{"compound": "Ta₄Pd", "space_group": "I4/m", "method": "DFT-PBEsol", "cell volume (10 atoms) [Å³]": 170.9, "volume per atom [Å³]": 17.09}
{"compound": "TaCu₃", "space_group": "Pm3̄m", "method": "DFT-r2SCAN", "unit cell volume [Å³]": 53.80, "number of atoms in the cell": 4}
{"compound": "PuOCl", "space_group": "P4/nmm", "method": "DFT-PBEsol", "cell volume V (6 atoms) [Å³]": 103.0, "volume per atom [Å³]": 17.17}
{"compound": "Sn₅MgSe₆", "space_group": "P4mm", "method": "DFT (LDA)", "unit cell volume [Å³]": 307.5, "number of formula units Z": 1, "volume per atom [Å³]": 25.62}
{"compound": "Na3Ba3AsSb2", "space_group": "P-62m", "method": "DFT (LDA)", "unit cell volume [Å³]": 285.8, "number of formula units Z": 1}
{"compound": "B₄P₃Bi", "space_group": "Amm2", "method": "DFT (LDA)", "cell volume V (Z = 2) [Å³]": 211.0}
{"compound": "Zr₄Ti₄Ag₃Au", "space_group": "I4mm", "method": "r2SCAN+SOC", "unit cell volume (24 atoms) [Å³]": 457.7}
{"compound": "InGa₂As₃", "space_group": "I4̄m2", "method": "DFT-PBEsol", "unit-cell volume [Å³]": 293.8, "number of formula units Z": 2, "volume per atom [Å³]": 24.48}
{"compound": "SrNbIr2Al", "space_group": "I-4m2", "method": "PET-MAD-S 1.6 (machine-learned potential)", "cell volume [Å³]": 202.4, "number of atoms in the cell": 10}
{"compound": "Be6RuO8", "space_group": "P-42m", "method": "DFT-r2SCAN", "cell volume (15 atoms) [Å³]": 122.5}
{"compound": "Ca2CrTc2O12", "space_group": "P21", "method": "DFT-r2SCAN", "unit cell volume [Å³]": 569.2, "number of formula units Z": 2}
{"compound": "Ti₂PtS₄Se₂", "space_group": "Cm", "method": "PET-OMat-S+D3(BJ) (machine-learned potential)", "cell volume (Z = 2) [Å³]": 345.0}
{"compound": "cubic YSn₃", "method": "DFT (LDA)", "unit-cell volume [Å³]": 97.17, "number of formula units Z": 1}
{"compound": "MgSc₂SnO₆", "space_group": "R3", "method": "DFT-PBEsol", "unit cell volume (hexagonal axes, 30 atoms) [Å³]": 343.4}
{"compound": "Ru₂NiCuAl₄", "space_group": "I4mm", "method": "SevenNet-0 (machine-learned potential)", "unit cell volume (16 atoms) [Å³]": 208.7}
{"compound": "PbSnTe₂", "space_group": "R3̄m", "method": "DFT-PBEsol", "unit cell volume (hexagonal axes) [Å³]": 384.5, "number of atoms in the cell": 12}